Calculated properties

Formula & System & Theory & Remark & Result \\
\hline
non-crystalline HfSiNO (atomic ratio Hf:Si:N:O = 18.2:18.2:18.2:45.5) & substitutional Pb impurity at the Hf site, E$_F$ = E$_{VBM}$, μ_Pb = E(fcc Pb), μ_Hf = E(hcp Hf), energies per atom, average over sites & r²SCAN & the same calculation in HSE06 failed its lab check in oxides; a learned potential made the glass & formation energy for q = +1 8.05 eV; formation energy for q = 0 8.31 eV; formation energy for q = -1 9.24 eV; formation energy for q = -2 10.07 eV \\
amorphous ZnSnO3 & H on O's site, mean over sites, Fermi level at the valence band's top, against H2 molecules and O2 molecules & HSE & this method failed its lab check; a learned potential made the glass; only 2 of 6 sites gave a value; the carrier often lies away from the defect & formation energy for q = 0 4.18 eV \\
non-crystalline GeO (atomic ratio Ge:O = 33.3:66.7) & substitutional Cu impurity at the Ge site, site-averaged, E$_F$ at VBM, μ from fcc Cu and elemental Ge & r²SCAN & the same calculation in HSE06 failed its lab check; a learned potential made the glass & formation energy for q = 0 6.10 eV; formation energy for q = -1 7.40 eV; formation energy for q = -2 10.48 eV \\